Simulation summary

Q: What does SevenNet-l3i5 (machine-learned potential) give for tetragonal indium aluminum phosphide InAl4P5 [I-4, #82]?
A: The unit-cell volume is 436.6 Å³ and the number of formula units Z is 2.

Task: estimate the PET-OMat-S (machine-learned potential) result for tetragonal Ba-Eu-Y compound BaEu4Y [P4/mmm, #123].
Answer: volume of the unit cell (6 atoms) 261.4 Å³

Task: estimate the PET-MAD-S 1.6+D3(BJ) (machine-learned potential) result for trigonal WSSe [P-3m1, #164].
Answer: volume of the conventional unit cell 116.0 Å³ and number of atoms in the cell 6

Q: What does r2SCAN give for Au6AlSi [P-1]?
A: The unit cell volume is 290.1 Å³ and the number of atoms in the cell is 16.